Calculated properties

1. Rb2CuBr2Cl4 (I4/mmm): r²SCAN+rVV10 atomic volume 27.6 Å³/atom
2. TaV2 contact to AlGaN2(000-1): DFT (r2SCAN) interfacial energy γ 0.06 J/m²
3. Ba2H2BrCl (P4mm): DFT (r2SCAN) absolute value of eQV_zz/h at the bromine nucleus 10.2 MHz, Br NQR frequency ν_NQR (highest line) 5.08 MHz, electric field gradient V_zz at Cl -0.77 ×10²¹ V/m², η of the EFG at Cl 0.00, absolute value of eQV_zz/h at the chlorine nucleus 1.52 MHz, Cl NQR frequency ν_NQR (highest line) 0.760 MHz
4. La2AuAs2O (C2/m), p-type transport: r²SCAN + spin-orbit coupling (remark: The undoped crystal's own electrons and holes change the coefficient by 10 μV/K or more up to 10¹⁹ per cm³ at 300 K, up to 10²⁰ at 600 K and up to 10²⁰ at 900 K, and the second set's often at heavier doping and lower temperature too. Those values, of which some even have their sign reversed, hang on the gap, and on giving electrons and holes the same relaxation time. r2SCAN usually makes a gap too narrow. HSE06 gives these bands a gap of 0.27 eV) thermoelectric power (TEP) at 600 K with doping of 1e+18 per cubic centimetre -18 μV K⁻¹, thermoelectric power (TEP) at 600 K with doping of 1e+19 per cubic centimetre 43 μV K⁻¹, thermoelectric power (TEP) at 600 K with doping of 1e+20 per cubic centimetre 136 μV K⁻¹
5. Ta3RuRh2 (P4/mmm): DFT (r2SCAN) mean Bader charge on tantalum atoms 1.13 e, mean Bader charge on ruthenium atoms -1.15 e, mean Bader charge on rhodium atoms -1.12 e
6. Ti3Ga2Al (Cmmm): DFT (r2SCAN) stiffness coefficient c11 200 GPa, stiffness coefficient c12 87.9 GPa, stiffness coefficient c13 88.7 GPa, stiffness coefficient c22 200 GPa, stiffness coefficient c23 89.1 GPa, stiffness coefficient c33 200 GPa
7. TaWO5 (C2/c): PET-OMAD-S (machine-learned potential) (remark: doubtful: it relaxed to a cell whose proportions differ from the given one's by over 8%) atomic volume 12.1 Å³/atom
8. Y2NiRuGa4 (Amm2): DFT (r2SCAN) ε_2^inter(3 eV) 14, ε_2^inter(5 eV) 9.2